Calculated properties

We ran r2SCAN meta-GGA on Sr2Ag3In4Ga in P-4m2 and found that its Drude plasma frequency is 5.10 eV, its RMS Fermi velocity is 7.71 ×10⁵ m/s, its bulk resistivity × electron mean free path is 15.1 ×10⁻¹⁶ Ω m², its minimum plasma energy ħω_p is 3.94 eV, its largest principal plasma frequency is 5.59 eV and its product of resistivity and electron mean free path along the most favourable axis is 12.5 ×10⁻¹⁶ Ω m². We ran r2SCAN meta-GGA on ThIrBC in P4/nmm and found that its Drude plasma frequency is 3.31 eV, its RMS Fermi velocity is 5.11 ×10⁵ m/s, its bulk resistivity × electron mean free path is 24.2 ×10⁻¹⁶ Ω m², its minimum plasma energy ħω_p is 3.26 eV, its largest principal plasma frequency is 3.33 eV and its product of resistivity and electron mean free path along the most favourable axis is 23.6 ×10⁻¹⁶ Ω m². We ran r2SCAN+rVV10 on Sc3SnTe2 in C2/m and found that its Drude plasma frequency is 3.49 eV, its RMS Fermi velocity is 5.63 ×10⁵ m/s, its bulk resistivity × electron mean free path is 23.1 ×10⁻¹⁶ Ω m², its minimum plasma energy ħω_p is 3.35 eV, its largest principal plasma frequency is 3.56 eV and its product of resistivity and electron mean free path along the most favourable axis is 22.1 ×10⁻¹⁶ Ω m². We ran r2SCAN meta-GGA on TiVNi in P4/nmm and found that its Drude plasma frequency is 3.40 eV, its RMS Fermi velocity is 2.64 ×10⁵ m/s, its bulk resistivity × electron mean free path is 12.3 ×10⁻¹⁶ Ω m², its minimum plasma energy ħω_p is 3.07 eV, its largest principal plasma frequency is 3.56 eV and its product of resistivity and electron mean free path along the most favourable axis is 10.9 ×10⁻¹⁶ Ω m². When Ti2TaAg in P4/mmm is calculated with r2SCAN meta-GGA, the Drude plasma frequency is 3.48 eV, the RMS Fermi velocity is 3.40 ×10⁵ m/s, the bulk resistivity × electron mean free path is 14.7 ×10⁻¹⁶ Ω m², the minimum plasma energy ħω_p is 2.49 eV, the largest principal plasma frequency is 3.89 eV and the product of resistivity and electron mean free path along the most favourable axis is 11.9 ×10⁻¹⁶ Ω m². When AuZn6Ga2 in Immm is calculated with r2SCAN meta-GGA, the Drude plasma frequency is 7.12 eV, the RMS Fermi velocity is 10.5 ×10⁵ m/s, the bulk resistivity × electron mean free path is 11.0 ×10⁻¹⁶ Ω m², the minimum plasma energy ħω_p is 6.80 eV, the largest principal plasma frequency is 7.40 eV and the product of resistivity and electron mean free path along the most favourable axis is 10.1 ×10⁻¹⁶ Ω m². We ran r2SCAN meta-GGA on ZrVB4 in P6/mmm and found that its Drude plasma frequency is 5.85 eV, its RMS Fermi velocity is 6.25 ×10⁵ m/s, its bulk resistivity × electron mean free path is 9.19 ×10⁻¹⁶ Ω m², its minimum plasma energy ħω_p is 5.01 eV, its largest principal plasma frequency is 6.22 eV and its product of resistivity and electron mean free path along the most favourable axis is 8.23 ×10⁻¹⁶ Ω m². We ran r2SCAN meta-GGA on BiZrS2 in R-3m and found that its Drude plasma frequency is 5.13 eV, its RMS Fermi velocity is 7.11 ×10⁵ m/s, its bulk resistivity × electron mean free path is 14.4 ×10⁻¹⁶ Ω m², its minimum plasma energy ħω_p is 4.32 eV, its largest principal plasma frequency is 5.49 eV and its product of resistivity and electron mean free path along the most favourable axis is 12.9 ×10⁻¹⁶ Ω m². When Fe6AlGe in P4/mmm is calculated with r2SCAN meta-GGA, the Drude plasma frequency is 5.64 eV, the RMS Fermi velocity is 5.34 ×10⁵ m/s, the bulk resistivity × electron mean free path is 10.0 ×10⁻¹⁶ Ω m², the minimum plasma energy ħω_p is 5.41 eV, the largest principal plasma frequency is 5.75 eV and the product of resistivity and electron mean free path along the most favourable axis is 9.11 ×10⁻¹⁶ Ω m². When Sc3Ir4Ga in R-3m is calculated with r2SCAN meta-GGA, the Drude plasma frequency is 0.58 eV, the RMS Fermi velocity is 4.45 ×10⁵ m/s, the bulk resistivity × electron mean free path is 721 ×10⁻¹⁶ Ω m², the minimum plasma energy ħω_p is 0.55 eV, the largest principal plasma frequency is 0.60 eV and the product of resistivity and electron mean free path along the most favourable axis is 690 ×10⁻¹⁶ Ω m². We ran r2SCAN meta-GGA on MoNiPd4 in P2/m and found that its Drude plasma frequency is 4.59 eV, its RMS Fermi velocity is 3.75 ×10⁵ m/s, its bulk resistivity × electron mean free path is 9.77 ×10⁻¹⁶ Ω m², its minimum plasma energy ħω_p is 2.87 eV, its largest principal plasma frequency is 5.77 eV and its product of resistivity and electron mean free path along the most favourable axis is 6.34 ×10⁻¹⁶ Ω m². We ran r2SCAN meta-GGA on Y6Rh2C in P2_1/c and found that its Drude plasma frequency is 1.68 eV, its RMS Fermi velocity is 2.07 ×10⁵ m/s, its bulk resistivity × electron mean free path is 38.4 ×10⁻¹⁶ Ω m², its minimum plasma energy ħω_p is 1.51 eV, its largest principal plasma frequency is 1.79 eV and its product of resistivity and electron mean free path along the most favourable axis is 34.2 ×10⁻¹⁶ Ω m². When LaNb2Fe9 in R-3m is calculated with r2SCAN meta-GGA, the Drude plasma frequency is 2.56 eV, the RMS Fermi velocity is 2.22 ×10⁵ m/s, the bulk resistivity × electron mean free path is 18.2 ×10⁻¹⁶ Ω m², the minimum plasma energy ħω_p is 2.43 eV, the largest principal plasma frequency is 2.63 eV and the product of resistivity and electron mean free path along the most favourable axis is 17.6 ×10⁻¹⁶ Ω m². We ran r2SCAN meta-GGA on Sc5ZrIr6 in Immm and found that its Drude plasma frequency is 5.01 eV, its RMS Fermi velocity is 5.67 ×10⁵ m/s, its bulk resistivity × electron mean free path is 12.3 ×10⁻¹⁶ Ω m², its minimum plasma energy ħω_p is 2.87 eV, its largest principal plasma frequency is 5.85 eV and its product of resistivity and electron mean free path along the most favourable axis is 9.03 ×10⁻¹⁶ Ω m². We ran r2SCAN meta-GGA on Hf3VZn8 in R3m and found that its Drude plasma frequency is 2.56 eV, its RMS Fermi velocity is 3.54 ×10⁵ m/s, its bulk resistivity × electron mean free path is 29.0 ×10⁻¹⁶ Ω m², its minimum plasma energy ħω_p is 2.23 eV, its largest principal plasma frequency is 2.71 eV and its product of resistivity and electron mean free path along the most favourable axis is 25.5 ×10⁻¹⁶ Ω m². We ran r2SCAN meta-GGA on Mg8In2Ga in Immm and found that its Drude plasma frequency is 5.09 eV, its RMS Fermi velocity is 8.59 ×10⁵ m/s, its bulk resistivity × electron mean free path is 17.1 ×10⁻¹⁶ Ω m², its minimum plasma energy ħω_p is 5.00 eV, its largest principal plasma frequency is 5.23 eV and its product of resistivity and electron mean free path along the most favourable axis is 16.7 ×10⁻¹⁶ Ω m². When YCu2Si2 in I4/mmm is calculated with r2SCAN meta-GGA, the Drude plasma frequency is 5.04 eV, the RMS Fermi velocity is 8.00 ×10⁵ m/s, the bulk resistivity × electron mean free path is 16.0 ×10⁻¹⁶ Ω m², the minimum plasma energy ħω_p is 5.00 eV, the largest principal plasma frequency is 5.06 eV and the product of resistivity and electron mean free path along the most favourable axis is 14.2 ×10⁻¹⁶ Ω m². We ran r2SCAN meta-GGA on Ti3GaC in P2/m and found that its Drude plasma frequency is 2.86 eV, its RMS Fermi velocity is 2.85 ×10⁵ m/s, its bulk resistivity × electron mean free path is 18.6 ×10⁻¹⁶ Ω m², its minimum plasma energy ħω_p is 2.43 eV, its largest principal plasma frequency is 3.57 eV and its product of resistivity and electron mean free path along the most favourable axis is 12.8 ×10⁻¹⁶ Ω m². When Ag3Au3Sn2 in C2/m is calculated with r2SCAN meta-GGA, the Drude plasma frequency is 6.55 eV, the RMS Fermi velocity is 10.4 ×10⁵ m/s, the bulk resistivity × electron mean free path is 12.4 ×10⁻¹⁶ Ω m², the minimum plasma energy ħω_p is 6.37 eV, the largest principal plasma frequency is 6.78 eV and the product of resistivity and electron mean free path along the most favourable axis is 11.8 ×10⁻¹⁶ Ω m². When ErRhSn in P-62m is calculated with r2SCAN meta-GGA, the Drude plasma frequency is 3.39 eV, the RMS Fermi velocity is 4.22 ×10⁵ m/s, the bulk resistivity × electron mean free path is 20.4 ×10⁻¹⁶ Ω m², the minimum plasma energy ħω_p is 2.91 eV, the largest principal plasma frequency is 4.19 eV and the product of resistivity and electron mean free path along the most favourable axis is 13.6 ×10⁻¹⁶ Ω m². When WCoIr2 in Amm2 is calculated with r2SCAN meta-GGA, the Drude plasma frequency is 2.66 eV, the RMS Fermi velocity is 2.67 ×10⁵ m/s, the bulk resistivity × electron mean free path is 21.4 ×10⁻¹⁶ Ω m², the minimum plasma energy ħω_p is 2.00 eV, the largest principal plasma frequency is 3.24 eV and the product of resistivity and electron mean free path along the most favourable axis is 14.8 ×10⁻¹⁶ Ω m². We ran r2SCAN meta-GGA on Ag3GaAl2 in P2_1/m and found that its Drude plasma frequency is 5.52 eV, its RMS Fermi velocity is 8.64 ×10⁵ m/s, its bulk resistivity × electron mean free path is 15.0 ×10⁻¹⁶ Ω m², its minimum plasma energy ħω_p is 5.01 eV, its largest principal plasma frequency is 6.15 eV and its product of resistivity and electron mean free path along the most favourable axis is 12.3 ×10⁻¹⁶ Ω m². We ran r2SCAN+U on KNi(CO3)2 in R-3 and found that its Drude plasma frequency is 1.37 eV, its RMS Fermi velocity is 2.16 ×10⁵ m/s, its bulk resistivity × electron mean free path is 56.5 ×10⁻¹⁶ Ω m², its minimum plasma energy ħω_p is 0.10 eV, its largest principal plasma frequency is 1.68 eV and its product of resistivity and electron mean free path along the most favourable axis is 37.8 ×10⁻¹⁶ Ω m². We ran r2SCAN+rVV10 on Ce4SnSe3 in I4/mmm and found that its Drude plasma frequency is 2.53 eV, its RMS Fermi velocity is 3.53 ×10⁵ m/s, its bulk resistivity × electron mean free path is 28.2 ×10⁻¹⁶ Ω m², its minimum plasma energy ħω_p is 1.75 eV, its largest principal plasma frequency is 2.84 eV and its product of resistivity and electron mean free path along the most favourable axis is 22.8 ×10⁻¹⁶ Ω m².